1. CrB-type YGe: r²SCAN, from the Fermi surface direction-averaged plasma frequency 3.90 eV
2. Hf1 Ru1 Ta4 [No. 99]: r²SCAN, from the Fermi surface direction-averaged plasma frequency 5.76 eV
3. Hf1 N2 Ta1 [No. 194]: r²SCAN, from the Fermi surface direction-averaged plasma frequency 5.19 eV
4. Li2CuSn [F-43m]: r²SCAN, from the Fermi surface direction-averaged plasma frequency 6.87 eV
5. Te6 Ti3 Tl1 [No. 164]: r²SCAN, from the Fermi surface direction-averaged plasma frequency 2.46 eV
6. Ca2 Ga7 Pd1 [No. 115]: r²SCAN, from the Fermi surface direction-averaged plasma frequency 5.00 eV
7. Au3 Mg1 [No. 221]: r²SCAN, from the Fermi surface direction-averaged plasma frequency 8.52 eV
8. SrTaS3 [Pnma]: r²SCAN, from the Fermi surface direction-averaged plasma frequency 1.78 eV
9. silver bismuth telluride (AgBiTe<sub>2</sub>) [No. 166]: r²SCAN+rVV10, from the Fermi surface direction-averaged plasma frequency 0.39 eV